DFT results

Task: estimate the DFT (r2SCAN) result for Ta4NiP (space group P4/mcc).
Answer: number of 5d electrons per tantalum atom in filled states 4.1, Ta 5d-band center vs. EF (occupied states) -2.47 eV, number of 3d electrons per nickel atom in filled states 8.7, Ni 3d-band center vs. EF (occupied states) -2.95 eV, number of 3p electrons per phosphorus atom in filled states 3.5 and P 3p-band center vs. EF (occupied states) -5.77 eV

Q: What does DFT (r2SCAN) give for La3Cu3Au (space group Imm2)?
A: The number of 5d electrons per lanthanum atom in filled states is 2.3, the La 5d-band center vs. EF (occupied states) is -1.82 eV, the number of 4f electrons per lanthanum atom in filled states is 0.1, the La 4f-band center vs. EF (occupied states) is -1.69 eV, the number of 3d electrons per copper atom in filled states is 9.7 and the Cu 3d-band center vs. EF (occupied states) is -3.08 eV.

Task: estimate the r2SCAN+rVV10 result for C10H10O2S2 (space group P21).
Answer: number of 2p electrons per carbon atom in filled states 2.9, carbon 2p band centre (filled states only, valence band top at zero) -4.73 eV, number of 1s electrons per hydrogen atom in filled states 0.7, hydrogen 1s band centre (filled states only, valence band top at zero) -5.44 eV, number of 2p electrons per oxygen atom in filled states 4.8 and oxygen 2p band centre (filled states only, valence band top at zero) -3.49 eV

Q: What does DFT (r2SCAN) give for Ba2Ag15Sn2 (space group R-3m)?
A: The number of 5p electrons per tin atom in filled states is 3.1 and the Sn 5p-band center vs. EF (occupied states) is -3.02 eV.

Task: estimate the DFT (r2SCAN) result for SrZn2 (space group P6/mmm).
Answer: number of 3d electrons per zinc atom in filled states 10 and Zn 3d-band center vs. EF (occupied states) -7.35 eV

Q: What does DFT (r2SCAN) give for La2AgGa4Al3 (space group P-4m2)?
A: The number of 5d electrons per lanthanum atom in filled states is 2.2, the La 5d-band center vs. EF (occupied states) is -2.61 eV, the number of 4f electrons per lanthanum atom in filled states is 0.2, the La 4f-band center vs. EF (occupied states) is -1.67 eV, the number of 4d electrons per silver atom in filled states is 9.7 and the Ag 4d-band center vs. EF (occupied states) is -5.49 eV.

Task: estimate the r2SCAN+rVV10 result for LaYSe3 (space group Pnma).
Answer: number of 5d electrons per lanthanum atom in filled states 1.8, number of 4f electrons per lanthanum atom in filled states 0.2, lanthanum 4f band centre (filled states only, valence band top at zero) -1.67 eV, number of 4d electrons per yttrium atom in filled states 1.8, number of 4p electrons per selenium atom in filled states 4.7 and selenium 4p band centre (filled states only, valence band top at zero) -2.22 eV

Task: estimate the r2SCAN+rVV10 result for LiTlThS3 (space group Cmcm).
Answer: number of 6s electrons per thallium atom in filled states 1.9, thallium 6s band centre (filled states only, valence band top at zero) -3.80 eV, number of 6p electrons per thallium atom in filled states 0.8, number of 6d electrons per thorium atom in filled states 2.3, number of 5f electrons per thorium atom in filled states 0.7 and thorium 5f band centre (filled states only, valence band top at zero) -1.21 eV

Q: What does DFT (r2SCAN) give for Mg4GaSn4 (space group I4/mmm)?
A: The number of 5p electrons per tin atom in filled states is 3.0 and the Sn 5p-band center vs. EF (occupied states) is -3.00 eV.

Q: What does r2SCAN+rVV10 give for Zr3NbSe8 (space group R-3m)?
A: The number of 4d electrons per zirconium atom in filled states is 2.7, the number of 4d electrons per niobium atom in filled states is 3.9, the number of 4p electrons per selenium atom in filled states is 4.5 and the Se 4p-band center vs. EF (occupied states) is -3.10 eV.

Q: What does r2SCAN+rVV10 give for La8SbP3Te4 (space group R-3m)?
A: The number of 5d electrons per lanthanum atom in filled states is 2.1, the number of 4f electrons per lanthanum atom in filled states is 0.2, the La 4f-band center vs. EF (occupied states) is -2.22 eV, the number of 5s electrons per antimony atom in filled states is 1.4, the Sb 5s-band center vs. EF (occupied states) is -9.24 eV and the number of 5p electrons per antimony atom in filled states is 3.6.

Q: What does r2SCAN+rVV10 give for C12H8CdN8 (space group C2/c)?
A: The number of 4d electrons per cadmium atom in filled states is 10, the cadmium 4d band centre (filled states only, valence band top at zero) is -6.90 eV, the number of 2p electrons per carbon atom in filled states is 2.7, the carbon 2p band centre (filled states only, valence band top at zero) is -5.28 eV, the number of 2p electrons per nitrogen atom in filled states is 3.4 and the nitrogen 2p band centre (filled states only, valence band top at zero) is -4.36 eV.

Task: estimate the r2SCAN+rVV10 result for HgBe2In2Cl6 (space group P-1).
Answer: number of 5d electrons per mercury atom in filled states 10, mercury 5d band centre (filled states only, valence band top at zero) -5.46 eV, number of 5s electrons per indium atom in filled states 1.8, indium 5s band centre (filled states only, valence band top at zero) -2.86 eV, number of 5p electrons per indium atom in filled states 1.0 and number of 3p electrons per chlorine atom in filled states 5.4

Q: What does r2SCAN+U give for Ac6NpO12 (space group R-3)?
A: The number of 6d electrons per actinium atom in filled states is 1.1, the actinium 6d band centre (filled states only, valence band top at zero) is -1.75 eV, the number of 5f electrons per actinium atom in filled states is 0.4, the actinium 5f band centre (filled states only, valence band top at zero) is -1.14 eV, the number of 6d electrons per neptunium atom in filled states is 1.6 and the neptunium 6d band centre (filled states only, valence band top at zero) is -3.03 eV.

Q: What does DFT (r2SCAN) give for TbPtP (space group P-6m2)?
A: The number of 5d electrons per terbium atom in filled states is 2.1, the Tb 5d-band center vs. EF (occupied states) is -3.18 eV, the number of 5d electrons per platinum atom in filled states is 8.9, the Pt 5d-band center vs. EF (occupied states) is -4.01 eV, the number of 3p electrons per phosphorus atom in filled states is 3.8 and the P 3p-band center vs. EF (occupied states) is -4.10 eV.

Q: What does r2SCAN+U+rVV10 give for CrOBr (space group Pmmn)?
A: The number of 3d electrons per chromium atom in filled states is 4.2, the chromium 3d band centre (filled states only, valence band top at zero) is -2.87 eV, the number of 2p electrons per oxygen atom in filled states is 5.0, the oxygen 2p band centre (filled states only, valence band top at zero) is -4.49 eV, the number of 4p electrons per bromine atom in filled states is 5.3 and the bromine 4p band centre (filled states only, valence band top at zero) is -2.68 eV.